## Na₂AgCu₃O₆ (C2/m, no. 12)
r²SCAN+rVV10 results
unit cell volume: 271.0 Å³
number of atoms in the cell: 24

## simple cubic germanium (Pm3̄m, no. 221)
PBE results
conventional cell volume: 19.94 Å³
number of atoms in the cell: 1

## Ga4NPSbAs (I-4)
LDA results
volume of the unit cell (Z = 2): 305.8 Å³

## hafnium(IV) telluride (P3̄m1, no. 164)
PBE+D3(BJ) results
unit cell volume (Z = 1): 85.24 Å³

## magnesium germanium nitride (Cm, no. 8)
SevenNet-l3i5+D3(BJ) (machine-learned potential) results
cell volume (16 atoms): 189.4 Å³

## CdHgZn2P2BrCl (Cm)
PBEsol results
unit cell volume: 803.1 Å³
number of atoms in the cell: 32
volume per atom: 25.10 Å³

## Sr₂Cu (I4/mcm, no. 140)
PBEsol results
volume of the unit cell (Z = 4): 402.6 Å³

## NaCaPuCl₆ (P3̄1c, no. 163)
r²SCAN+U results
conventional cell volume (18 atoms): 519.3 Å³

## NaBe₂Ge₂ (P4/nmm, no. 129)
r2SCAN results
unit cell volume (10 atoms): 153.4 Å³

## La₂Mn₂GaGe₃ (I4̄m2, no. 119)
r2SCAN results
unit cell volume (32 atoms): 673.9 Å³

## barium manganese arsenide (I4/mmm, no. 139)
LAK results
cell volume: 246.6 Å³
number of formula units Z: 2

## Ca₂ZnTe₃ (P3̄m1, no. 164)
PET-MAD-S 1.6 (machine-learned potential) results
unit cell volume: 176.7 Å³
number of atoms in the cell: 6

## ordered Mg₀.₂Zn₀.₈S (R3m, no. 160)
PET-OMat-S (machine-learned potential) results
unit cell volume (hexagonal axes, 30 atoms): 623.2 Å³

## Hf₂CSb (P6₃/mmc, no. 194)
AM05 results
cell volume (Z = 2): 134.7 Å³

## post-perovskite calcium iridate
r2SCAN results
volume of the unit cell: 228.8 Å³
number of formula units Z: 4

## WMo₂O₆ (P2₁/c, no. 14)
r²SCANh results
unit cell volume: 392.4 Å³
number of formula units Z: 4

## Sr₂RhHfO₆ (C2/m, no. 12)
r2SCAN results
unit cell volume: 256.4 Å³
number of formula units Z: 2

## chalcopyrite CuBSe₂
HSE06 results
cell volume (Z = 4): 271.3 Å³

## Ca₅Al₄Sn (P4/mmm, no. 123)
r2SCAN results
unit cell volume (Z = 1): 260.9 Å³

## Ba3Sb2O8 (R-3m)
r2SCAN results
volume of the unit cell (hexagonal axes): 684.3 Å³
number of formula units Z: 3

## zinc-blende AlP (F-43m)
GFN1-xTB (tight binding) results
unit cell volume: 172.0 Å³
number of atoms in the cell: 8

## SnAl₂C₂ (P3̄m1, no. 164)
r2SCAN results
volume of the unit cell: 69.21 Å³
number of atoms in the cell: 5

## Pb2ZrSnO6 (Pmm2)
PBEsol results
volume of the conventional unit cell (Z = 1): 140.8 Å³

## KIrTe₂ (P3̄m1, no. 164)
r²SCAN+rVV10 results
cell volume V: 110.9 Å³
number of formula units Z: 1
volume per atom: 27.73 Å³

## SnSiO₄ (C2, no. 5)
PBE results
unit cell volume: 442.0 Å³
number of formula units Z: 4

## iridium diphosphide (P2₁/c, no. 14)
LDA results
cell volume V (Z = 4): 178.8 Å³

## MnNi2Al3 (P4/mmm)
r2SCAN results
unit-cell volume: 74.64 Å³
number of formula units Z: 1
volume per atom: 12.44 Å³

## Ti₄AlC₂As (P6̄m2, no. 187)
BEEF-vdW results
unit cell volume (Z = 1): 109.5 Å³

## KSnSeS₂ (P1, no. 1)
LDA results
volume of the conventional unit cell (Z = 2): 268.3 Å³

## fluorite-type PtAl2 (Fm-3m)
RPBE results
volume of the unit cell (Z = 4): 214.5 Å³

## Ba3Mg2As4 (C2/m)
PET-OMat-S (machine-learned potential) results
volume of the unit cell: 546.3 Å³
number of formula units Z: 2

## WPtS3Se (P3m1)
r²SCAN+rVV10 results
unit cell volume (Z = 1): 116.5 Å³